First-principles data

Calculations on MnGaGe in P4/nmm with GGA-PBEsol yield a resistivity at 300 K with current parallel to a of 100 μΩ·cm and a resistivity parallel to c at 300 K of 68 μΩ·cm.

With r²SCAN+rVV10, we obtain for RbAmSe₄ in P4/nbm a principal EFG component Vzz at the Rb site of -3.74 ×10²¹ V/m², a quadrupole asymmetry parameter for rubidium of 0.00, a magnitude of the Rb quadrupole coupling constant of 12.1 MHz, a position of the highest-frequency peak in the rubidium NQR spectrum of 6.04 MHz, a principal EFG component Vzz at the Se site of 51.4 ×10²¹ V/m² and a quadrupole asymmetry parameter for selenium of 0.29.

With r²SCAN, we obtain for the N interstitial in Zr₂V₂C₃ in C2/m a binding energy Eb of one inserted N atom of 1.65 eV, a lattice volume expansion due to a single nitrogen interstitial of -0.5 Å^3 and a difference in total cell magnetic moment (with minus without one interstitial N atom) of 0.00 μB.

Calculations on MgAu₂Al in P4/mmm with MACE-MPA-0 (machine-learned potential) yield a lowest optical-branch frequency at the BZ center (negative for an imaginary mode) of 36.13 cm^-1.

Calculations on BaCu₂GeS₃Se in P1 ((100) in-plane biaxial strain of +2%, no out-of-plane cell relaxation) with GGA-PBEsol yield a lowest optical-branch frequency at the BZ center (negative for an imaginary mode) of 31.97 cm^-1.

Calculations on a Ce-on-Mg substitution in MgHfN₂ in I4₁/amd with HSE yield an E(+2/+1) - E_VBM of 1.78 eV, an E_CBM - E(+2/+1) of 0.00 eV, an E(+1/0) - E_VBM of 1.78 eV and an E_CBM - E(+1/0) of 0.00 eV.

Calculations on Ba2SnS4 in Pna21 with r²SCAN+rVV10 yield an average Bader charge of Ba of 1.53 e, an average Bader charge of Sn of 1.58 e and an average Bader charge of S of -1.16 e.

Calculations on Nb₃Mo₃AlSn in Pmm2 with r²SCAN+rVV10 yield a ρ_calc of 8.82 g/cm³, a signed distance to the hull of all other phases (positive above) of 41 meV/atom, an E_coh per atom of 5.90 eV per atom and a DOS at EF of 0.44 per eV per atom.

With r²SCAN+rVV10, we obtain for Sr₂Ni in Pnma (wavelength: 633, thickness: 10) a minimum plasma energy over polarizations of 1.27 eV, a ratio of the two largest principal plasma energies (smaller/larger) of 0.98, a reflectance at 633 nm of 50 %, a plasmonic quality factor −ε1/ε2 at 633 nm of 0.34, a lightness L* of 75 and an a* (redness/greenness) of 1.

Calculations on TiFeP(210) surface in Pnma (terminated by P over Ti) with r²SCAN yield a work function of 4.2 eV.

With r²SCAN+rVV10, we obtain for SrCaYBiO₆ in P1̄ a formation enthalpy of -2.7 eV per atom.

Calculations on Bi2NiGaO6 in R3 with r²SCAN yield an energy above the convex hull of 93 meV/atom, an E_coh per atom of 4.26 eV per atom, a ρ_calc of 8.83 g/cm³ and a ΔEf with SOC of -1.252 eV per atom.

Calculations on Ti₁₅NbO₃₂ in P4̄m2 with r²SCAN+U yield a formation enthalpy of -3.3 eV per atom.

Calculations on interstitial H in Cs2TeI6 in Fm-3m with the study of a defect (r²SCAN, against HSE06's band edges, with one trapped carrier's self-interaction removed) yield a defect formation enthalpy at mid-gap EF under the growth conditions most favourable to the defect of 1.46 eV.

With r²SCAN, we obtain for ScZrPt in Pnma a ρ_calc of 8.99 g/cm³, an E_coh per atom of 6.07 eV per atom and a DOS at EF of 0.853 per eV per atom.

With r²SCAN+rVV10, we obtain for a film of rock-salt NdTe(100) on orthorhombic YF₃(010) (remark: this method failed a lab check: work of separation) an ideal work of separation of 0.399 J/m^2.

With r²SCAN, we obtain for CaYMg6 in Amm2 a resistivity–mean free path product along the worst axis of 15.8 ×10⁻¹⁶ Ω m².

Calculations on Hf₅N₄(100) surface in I4/m (7.1-Å-thick slab) with HSE (remark: doubtful: it includes the strain energy of another functional's geometry) yield a specific surface energy of 2.2 J/m^2.

Calculations on LaMgAl11O19 in P63mc with r²SCAN (remark: without LO-TO splitting) yield a highest phonon wavenumber at q = 0 (without LO–TO splitting) of 888 cm^-1.

Calculations on the (11-20) surface of Li8TaNb7O24 in R3 (ending in half a plane of O over half a plane of O and 2 O, from the bulk band edges) with HSE yield an E_vac − E_VBM of 9.2 eV.

Calculations on Ba3Pd3Zn in C2/m with r²SCAN yield a bulk modulus B0 of 35 GPa.

Calculations on Ba₂AlSn₂F₁₁ in P3₂ with r²SCAN yield an energy above the convex hull of 48 meV/atom, an E_coh per atom of 4.93 eV per atom, a ρ_calc of 4.81 g/cm³ and a ΔEf with SOC of -3.433 eV per atom.

Calculations on BaY₃Pd in Pm3̄m with AM05 yield a lowest optical-branch frequency at the BZ center (negative for an imaginary mode) of 25.28 cm^-1.

With the Boltzmann equation for a metal (on r²SCAN's electron-phonon coupling, with PBEsol's spin-orbit correction), we obtain for Ta₂MoB₂ in P4/mbm an electron MFP at 300 K of 13.4 nm, a phonon contribution to the electrical resistivity at 300 K of 21.70 μΩ·cm, a r2SCAN resistivity of a square wire of width 8 nm at 300 K, including any spin-orbit correction of 30.0 μΩ·cm, a Drude relaxation time at 300 K (r2SCAN, with any spin-orbit correction) of 24.1 fs, a maximum-to-minimum directional resistivity ratio from r2SCAN with any spin-orbit coupling correction of 1.66 and a r2SCAN electron-phonon resistivity at 300 K in the lowest-resistivity direction, including any SOC correction of 15.95 μΩ·cm.

With r²SCAN, we obtain for SrCu₂(BO₃)₂ (strontium copper borate) in I4/mcm a B/G ratio of 2.60, a longitudinal sound velocity of 5.65 km/s, a transverse sound velocity of 2.85 km/s, a Debye velocity of 3.19 km/s, a Debye temperature (ΘD) of 412 K and a minimum lattice thermal conductivity κ_min of 1.2 W m⁻¹ K⁻¹.

Calculations on MoPdPt in Pmmm with r²SCAN yield a reflectance (λ = 450 nm) of 66 %, a reflectance (λ = 550 nm) of 62 %, a reflectance (λ = 633 nm) of 59 % and a reflectance (λ = 650 nm) of 60 %.

Calculations on Mg₅Pt in Cmcm with r²SCAN yield a calculated E_gap of 0.0 eV.

Calculations on an Al–Nb defect pair (Al_{Ti}–Nb_{Ti}) in anatase titanium(IV) oxide with HSE (remark: the host may rearrange around Al_Ti–Nb_Ti(+2)) yield an E(+2/+1) - E_VBM of 0.56 eV and an E_CBM - E(+2/+1) of 3.09 eV.

With r²SCAN, we obtain for Zr3CuZn2 in P4/mmm a resistivity–mean free path product along the worst axis of 17.3 ×10⁻¹⁶ Ω m².

With HSE, we obtain for Y₆PtIn₂ in P6̄2m a DOS near EF (about ±0.4 eV) of 0.992 states/eV per atom.

Calculations on Sr₂Pt₄CuGe₃ in P4̄m2 with r²SCAN yield a rigidity modulus of 22.2 GPa, a modulus of elasticity of 62.7 GPa, a lateral contraction ratio ν of 0.41, a ρ_calc of 10.6 g/cm³, a K of 113 GPa and a universal anisotropy index A^U of 3.6.

With r²SCAN, we obtain for Hf₉InAl₂ in P4/mmm an unscreened Drude ħω_p of 3.25 eV, a minimum principal-axis bare plasma energy ħω_p,min of 3.17 eV, a lowest plasmon energy of 16.78 eV, a plasmonic quality factor −ε1/ε2 at 633 nm of 0.03, a solar energy absorption of an opaque layer of 38 % and a luminous transmittance T_lum for a 10 nm thin film of 18 %.